{"compound": "γ-orthorhombic B", "system": "interstitial boron (B_{i})", "method": "r²SCAN with HSE06 band edges", "remark": "further charges may be stable", "charge-state transition level (2+/3+) referenced to the VBM [eV]": 0.41, "charge-state transition level (2+/3+) under the CBM [eV]": 1.80, "charge-state transition level (1+/2+) referenced to the VBM [eV]": 0.49, "charge-state transition level (1+/2+) under the CBM [eV]": 1.73, "charge-state transition level (0/1+) referenced to the VBM [eV]": 2.17, "charge-state transition level (0/1+) under the CBM [eV]": 0.04}
{"compound": "Ga5 Lu3 O12", "space_group": "Ia-3d", "system": "magnesium dopant on a gallium site (Mg_{Ga}), 16a site at (0, 0, 0)", "method": "HSE", "remark": "further charges may be stable", "charge-state transition level (1-/0) referenced to the VBM [eV]": 0.67, "charge-state transition level (1-/0) under the CBM [eV]": 4.53}
{"compound": "Ir1 P1 S1", "space_group": "P213", "system": "nitrogen dopant on a sulfur site (N_{S})", "method": "r²SCAN with HSE06 band edges", "charge-state transition level (1-/0) referenced to the VBM [eV]": 0.66, "charge-state transition level (1-/0) under the CBM [eV]": 2.05}
{"compound": "Ba2 N2 Zn1", "space_group": "I4/mmm", "system": "aluminum dopant on a zinc site (Al_{Zn})", "method": "r²SCAN with HSE06 band edges", "charge-state transition level (0/1+) referenced to the VBM [eV]": 0.98, "charge-state transition level (0/1+) under the CBM [eV]": 0.29}